Calculated properties

rhombohedral CsPb₃Cu₄Cl₁₂ [R32, rhombohedral] by r²SCAN+U+rVV10 -> magnetic moment 1.0 μB/formula unit
tetragonal ZnAl₂Te₄ [I4̄, tetragonal] by r²SCAN+rVV10 -> magnetic moment 0.00 μB per formula unit
rhombohedral Cd₃In₂S₆ [R3, rhombohedral] by r²SCAN+rVV10 -> total magnetic moment 0.00 μB/formula unit
La3Sn [Pm-3n] by r²SCAN+rVV10 -> net moment per formula unit 1.1 μB